Ba₂ZnGa₃ (Cm) was studied in r²SCAN, where its absorptive part of the interband relative permittivity at 3 eV equals 19 and its absorptive part of the interband relative permittivity at 5 eV equals 4.4.
Y2ScIn (Imm2) was studied in r²SCAN, where its 4d orbital population per Y atom (occupied states) equals 2.1, its Y 4d-band center vs. E_F (occupied states) equals -1.21 eV, its 3d orbital population per Sc atom (occupied states) equals 1.7, its Sc 3d-band center vs. E_F (occupied states) equals -0.94 eV, its 5s orbital population per In atom (occupied states) equals 1.2 and its In 5s-band center vs. E_F (occupied states) equals -5.81 eV.
Mg₈AlO (P3m1) was studied in r²SCAN, where its magnetic moment equals 0.00 μB per atom.
Within GGA-PBEsol, CdZn3Se2STe (Cm) (remark: without LO-TO splitting) is found to have an ω_max(Γ) of 271 cm⁻¹.